At the PET-OMat-S (machine-learned potential) level, Ni3Ga4 in C2/m shows a unit-cell volume (Z = 2) of 204.6 Å³ and a volume per atom of 14.61 Å³.
According to PBE, GeTiO3 in Amm2 has a unit-cell volume (10 atoms) of 126.5 Å³.